Simulation summary

Task: estimate the r2SCAN+rVV10 result for NaLaS2 [P-3m1].
Answer: cell volume V 103.7 Å³, number of atoms in the cell 4 and volume per atom 25.93 Å³

Task: estimate the LAK result for RbKHfCl6 [I-4].
Answer: cell volume V 503.6 Å³ and number of atoms in the cell 18

Task: estimate the r2SCAN+rVV10 result for Lu2ZnSe4 [Fd-3m].
Answer: cell volume V 1416 Å³ and number of atoms in the cell 56

Task: estimate the SevenNet-l3i5 (machine-learned potential) result for Sr3LiPd3 [Cmcm].
Answer: cell volume V 728.4 Å³, number of atoms in the cell 28 and volume per atom 26.01 Å³

Task: estimate the PET-OMAD-S (machine-learned potential) result for TiMoCSn [Pmm2].
Answer: cell volume V (4 atoms) 69.78 Å³

Q: What does DFT (r2SCAN) give for Nb2Be15Ga2 [R-3m]?
A: The cell volume V (hexagonal axes) is 550.1 Å³ and the number of formula units Z is 3.

Q: What does MACE-MPA-0 (machine-learned potential) give for ZrTi5Fe4Cu2 [I4/mmm]?
A: The cell volume V is 335.0 Å³ and the number of formula units Z is 2.

Q: What does PET-OMAD-S (machine-learned potential) give for TaW3O8 [Pmmm]?
A: The cell volume V is 133.8 Å³ and the number of atoms in the cell is 12.

Q: What does DFT (r2SCAN) give for InBO2 [P41]?
A: The cell volume V is 486.7 Å³, the number of atoms in the cell is 32 and the volume per atom is 15.21 Å³.

Task: estimate the MACE-MPA-0 (machine-learned potential) result for V5Cr4Zn [P4/mmm].
Answer: cell volume V (Z = 1) 128.3 Å³ and volume per atom 12.83 Å³

Task: estimate the PBE+D3(BJ) result for γ-GaSe [R3m].
Answer: cell volume V (hexagonal axes, Z = 6) 294.6 Å³

Task: estimate the hybrid DFT (HSE06) result for K2SrZn2Se4 [C2/m].
Answer: cell volume V (18 atoms) 522.8 Å³

Task: estimate the hybrid DFT (HSE06) result for Mg3NiO4 [R-3m].
Answer: cell volume V (hexagonal axes, Z = 3) 221.5 Å³

Q: What does PET-OMat-S (machine-learned potential) give for B6NP5 [Pmm2]?
A: The cell volume V (Z = 1) is 128.8 Å³.

Q: What does DFT (r2SCAN) give for CuSc15O24 [R-3]?
A: The cell volume V (hexagonal axes, 120 atoms) is 1411 Å³ and the volume per atom is 11.76 Å³.

Q: What does r2SCAN-L give for Ti6PdSb [Pm-3]?
A: The cell volume V is 134.8 Å³ and the number of atoms in the cell is 8.

Q: What does DFT (PBEsol) give for Sc3YB2N6 [Cm]?
A: The cell volume V is 346.9 Å³ and the number of formula units Z is 2.

Q: What does DFT (r2SCAN) give for U2Cu4As5 [I4/mmm]?
A: The cell volume V is 393.6 Å³ and the number of formula units Z is 2.

Task: estimate the SevenNet-0 (machine-learned potential) result for α-Ga2O3 [R-3c].
Answer: cell volume V (hexagonal axes, 30 atoms) 301.6 Å³

Task: estimate the PET-MAD-S 1.6 (machine-learned potential) result for Pd7Sn8 [P2/m].
Answer: cell volume V 303.0 Å³ and number of formula units Z 1

Q: What does MACE-MPA-0 (machine-learned potential) give for CeSnO4 [P4/mmm]?
A: The cell volume V is 75.52 Å³ and the number of atoms in the cell is 6.

Q: What does hybrid DFT (HSE06) give for ZnHfS2O [Cc]?
A: The cell volume V (Z = 4) is 350.2 Å³.

Q: What does rev-vdW-DF2 give for SbTaAs2F2 [P-6m2]?
A: The cell volume V (Z = 1) is 108.8 Å³.

Task: estimate the r2SCAN+rVV10 result for C10H7N5O2 [Cc].
Answer: cell volume V (96 atoms) 969.6 Å³